AgTlCsTe$_{2}$ (C2/m) by r2SCAN+rVV10 => electrons per atom (filled shells, Cs 5p) 6.0, band centre from the Fermi level (filled shells, Cs 5p) -9.33 eV, electrons per atom (filled shells, Tl 6s) 1.6, band centre from the Fermi level (filled shells, Tl 6s) -5.91 eV, electrons per atom (filled shells, Tl 6p) 1.5, electrons per atom (filled shells, Ag 4d) 9.9
C$_{11}$H$_{20}$AuClN$_{2}$ (C2/c) by r2SCAN+rVV10 => electrons per atom (filled shells, C 2p) 2.9, band centre from the valence band top (filled shells, C 2p) -4.45 eV, electrons per atom (filled shells, Cl 3p) 5.6, band centre from the valence band top (filled shells, Cl 3p) -1.63 eV
Al$_{3}$ZnPt$_{4}$Sr$_{2}$ (P-4m2) by r²SCAN => electrons per atom (filled shells, Pt 5d) 9.2, band centre from the Fermi level (filled shells, Pt 5d) -3.64 eV, electrons per atom (filled shells, Zn 3d) 10, band centre from the Fermi level (filled shells, Zn 3d) -7.37 eV, electrons per atom (filled shells, Al 3p) 2.3, band centre from the Fermi level (filled shells, Al 3p) -3.36 eV
CsTlSe$_{2}$H$_{2}$ (I4/m) by r2SCAN+rVV10 => electrons per atom (filled shells, Cs 5p) 5.9, band centre from the valence band top (filled shells, Cs 5p) -7.75 eV, electrons per atom (filled shells, Tl 6s) 1.9, band centre from the valence band top (filled shells, Tl 6s) -4.36 eV, electrons per atom (filled shells, Tl 6p) 1.0, electrons per atom (filled shells, H 1s) 0.6